BaHOCl in P6_3mc
functional: MACE-MPA-0 (machine-learned potential)
unit cell volume: 185.6 Å³
number of atoms in the cell: 8
volume per atom: 23.20 Å³

CsVAs2O8 in C2/m
functional: PBE+U
unit cell volume: 420.5 Å³
number of formula units Z: 2

InGa2AlO6 in Cm
functional: PBEsol
unit cell volume: 221.4 Å³
number of atoms in the cell: 20

Co2P in Fm-3m
functional: LDA
unit cell volume: 129.7 Å³
number of atoms in the cell: 12

CoAu2CuGe2 in Immm
functional: PET-OMat-S (machine-learned potential)
unit cell volume: 189.2 Å³
number of formula units Z: 2

YAl3C3 in P6_3/mmc
functional: r2SCAN+rVV10
unit cell volume (Z = 2): 174.3 Å³
volume per atom: 12.45 Å³

tephroite (Mn2SiO4)
functional: optB86b-vdW
unit cell volume (28 atoms): 322.3 Å³

In3Ga3P2Sb4 in Cm
functional: MACE-MPA-0+D3(BJ) (machine-learned potential)
unit cell volume (24 atoms): 680.9 Å³

Mg2PtAl in P6_3/mmc
functional: HISS
unit cell volume: 141.0 Å³
number of formula units Z: 2

In2Ga2AlN5 in I-4m2
functional: PET-OMAD-S (machine-learned potential)
unit cell volume: 254.3 Å³
number of formula units Z: 2
volume per atom: 12.72 Å³

Sr2TiMoO6 in I4/m
functional: PBEsol
unit cell volume: 241.0 Å³
number of atoms in the cell: 20
volume per atom: 12.05 Å³

KInTe2 in I4/mcm
functional: r2SCAN+rVV10
unit cell volume (Z = 4): 542.4 Å³

Ni37MnO38 in R-3
functional: r2SCAN+U
unit cell volume (hexagonal axes, Z = 3): 2095 Å³
volume per atom: 9.190 Å³

TiMo in Amm2
functional: r2SCAN
unit cell volume: 254.8 Å³
number of formula units Z: 8

SnGeO4 in P2_1/c
functional: HSE06
unit cell volume: 116.6 Å³
number of atoms in the cell: 12

Al2MoTe4 in C2/m
functional: r2SCAN+rVV10
unit cell volume (Z = 12): 2649 Å³